Computed values

Compound, Space group, System, experiment, Theory, Result
AgGa2Sn, C2/c, -, -, DFT-r2SCAN, hull distance 130 meV/atom; cohesive energy 2.83 eV per atom; DOS at E_F 0.34 per eV per atom; bare linear specific-heat coefficient γ_b 3.20 mJ/(mol K²); mass per unit volume 7.31 g cm⁻³; formation energy per atom including spin-orbit coupling 0.126 eV per atom
Rh2AgSn4, R-3m, -, -, DFT-r2SCAN, hull distance 59 meV/atom; cohesive energy 4.12 eV per atom; DOS at E_F 0.38 per eV per atom; bare linear specific-heat coefficient γ_b 6.23 mJ/(mol K²); mass per unit volume 8.82 g cm⁻³; formation energy per atom including spin-orbit coupling -0.285 eV per atom
In4NiPd, P4/mmm, -, -, PBEsol+DMFT, coefficient of the T-linear term in the electronic heat capacity 6.636 mJ/(mol K²)
NNb3Si (110), Cmcm, slab thickness = 9.4 Å, -, PBEsol+DMFT, coefficient of the T-linear term in the electronic heat capacity 10.495 mJ/(mol K²)
CoInRhSc, F-43m, -, -, DFT-r2SCAN, hull distance 69 meV/atom; cohesive energy 4.70 eV per atom; DOS at E_F 0.33 per eV per atom; bare linear specific-heat coefficient γ_b 3.08 mJ/(mol K²); mass per unit volume 8.38 g cm⁻³
CuGaSTe, I212121, -, -, DFT-r2SCAN, lowest ω_opt(Γ) (< 0 if imaginary) 60.27 cm^-1; isotropically averaged linear thermal expansion coefficient (TEC) at room temperature 9.724 ppm/°C; mean Gruneisen parameter ⟨γ⟩ (300 K) 1.136; C_P(T = 300 K) 94.48 J/(mol K); entropy (298.15 K) 142.20 J/(mol K)
Co5Si, Cmmm, with the lattice vectors of Co5Ge, -, PBEsol+DMFT, coefficient of the T-linear term in the electronic heat capacity 52.704 mJ/(mol K²)
CeNi5, P6/mmm, -, "Sommerfeld coefficient 40.02 mJ/(mol K²) (calorimetry), density 8.75 g/cm³ (CaCu5 type, X-ray density from lattice constants)", DFT-r2SCAN, hull distance 0.0 meV/atom; cohesive energy 4.84 eV per atom; DOS at E_F 0.83 per eV per atom; bare linear specific-heat coefficient γ_b 11.70 mJ/(mol K²); mass per unit volume 8.96 g cm⁻³